{"compound": "ordered SnAs1.5P0.5", "space_group": "#55", "method": "AMSET without the carriers' screening of phonons (r2SCAN's bands fitted to HSE06's, with spin-orbit coupling)", "p-type Seebeck coefficient S (10¹⁹ cm⁻³, 900 K, AMSET) [uV/K]": 493, "hole POP scattering rate at 900 K (undoped crystal) [per ps]": 38.6}